{"formula": "La2Pd3AuSn4", "sg": "P-4m2", "xc": "DFT (r2SCAN)", "R at λ = 450 nm [%]": 37, "R at λ = 550 nm [%]": 52, "R at λ = 633 nm [%]": 55, "R at λ = 650 nm [%]": 55}
{"formula": "In2F3", "sg": "C2/m", "case": "(1 1 0) slab, outermost layer F, subsurface In, from the bulk band edges", "xc": "hybrid DFT (HSE06)", "conduction band minimum below the vacuum level [eV]": 3.40}
{"formula": "Y3SiC", "sg": "Pm-3m", "case": "in the Sc3SiC lattice", "xc": "hybrid DFT (HSE06)", "wavenumber of the lowest-lying optical phonon at the Brillouin zone centre (negative if imaginary) [cm^-1]": 147.8}
{"formula": "Zr3IrAu2Al3", "sg": "P-62m", "case": "193Ir Mössbauer spectrum", "xc": "DFT (r2SCAN)", "Ir isomer shift relative to Ir metal [mm/s]": 1.37}
{"formula": "V3Fe", "sg": "P4/mmm", "xc": "DFT (r2SCAN)", "CIE L*": 82, "color coordinate a*": 0.00, "CIELAB b* (+ yellow, − blue)": 6, "CIELAB chroma C*": 6}
{"formula": "Ba2NiReO6", "sg": "Fm-3m", "xc": "r2SCAN+U", "partial DOS of Ba 5d states at EF per eV and Ba atom": 0.12, "partial DOS of Ni 3d states at EF per eV and Ni atom": 0.029, "partial DOS of Re 5d states at EF per eV and Re atom": 2.61, "partial DOS of O 2p states at EF per eV and O atom": 0.31}
{"formula": "CaSn4", "sg": "Cmcm", "xc": "DFT (r2SCAN)", "remark": "metallic, and in good metals electrons carry most of the heat", "bulk-to-shear modulus ratio": 3.18, "longitudinal sound velocity [km/s]": 3.28, "shear sound velocity [km/s]": 1.54, "mean acoustic wave velocity [km/s]": 1.74, "T_Debye [K]": 171, "minimum lattice thermal conductivity κ_min [W/m-K]": 0.39}
{"formula": "R-3m Bi2GeTe4(0001) on P42/mnm MgF2(110)", "xc": "r2SCAN+rVV10 with HSE06 band edges", "VBM of Bi2GeTe4 relative to MgF2 [eV]": 5.95}